6H-cadmium iodide (space group P-3m1), CB electrons
functional: HSE06 + spin-orbit coupling
Seebeck coefficient at 300 K (doping 1e+18 per cm³): -522 μV/K
Seebeck coefficient at 300 K (doping 1e+19 per cm³): -324 μV/K
Seebeck coefficient at 300 K (doping 1e+20 per cm³): -138 μV/K
Seebeck coefficient at 300 K (doping 1e+21 per cm³): -36 μV/K